First-principles data

Mn5 Rb2 Te6 [Imm2, #44] by PBE => net moment per formula unit 0.00 μB
LiCuTa2O6 [R3] by HSE06 => total magnetic moment 0.00 μB per formula unit
O4 Pb2 Ti1 [Pnma, #62] by r2SCAN => total magnetization 0.00 μB per formula unit
Ag1 F3 Mg1 [R-3c, #167] by r2SCAN => magnetic moment 0.00 μB per formula unit